Computed values

TaCo [Pnma, #62] was studied in HSE06, where its unit cell volume equals 111.9 Å³ and its number of formula units Z equals 4.
KLuO2 [R-3m, #166] was studied in HSE06, where its unit cell volume (hexagonal axes, Z = 3) equals 184.3 Å³.